Simulation summary

crystal  space group  method  elastic constant (C46) [GPa]
monoclinic Gd₃Pd₂  P2₁/c  DFT-r2SCAN  0.4